Calculated properties

r²SCAN predicts that Y₅CoGa₂ intermetallic (Pbam) has a closest Y–Co contact distance of 2.75 Å and a closest Y–Ga contact distance of 3.03 Å.
RPBE predicts that TiCoPt (Cmcm) (compare: mixture) has a bandgap computed using the RPBE functional of 0.00 eV.
r²SCAN predicts that Pd₂PoO₄ (I4₁/a) has a mean Bader effective charge Q_B of Pd of 0.88 e, a mean Bader effective charge Q_B of Po of 2.40 e and a mean Bader effective charge Q_B of O of -1.04 e.
optB88-vdW predicts that the (110) surface of Rb2SiF6 (Fm-3m) (11.9 Å film) (remark: doubtful: it includes the strain energy of another functional's geometry) has a surface formation energy of 0.36 J/m2.
r²SCAN predicts that calcium lanthanum scandium sulfide (Ca₂LaScS₄) (P2/m) has a closest Sc–S contact distance of 2.73 Å, a closest Ca–S contact distance of 2.76 Å and a closest La–S contact distance of 2.86 Å.
r²SCAN gives Ti3Nb3Sb2 (R32) a Sb 5p orbital occupancy per atom of 3.6 and a centre of gravity of the occupied Sb 5p states with respect to the Fermi energy of -4.12 eV.
r²SCAN predicts that Nb₆IrAl intermetallic (Pm3̄) has a bulk modulus B of 200 GPa.
r2SCAN+rVV10 predicts that manganese uranium telluride (MnUTe₃) (Cmcm) has a saturation magnetization of 0.58 T and a spin polarization ratio at the Fermi level of 94 %.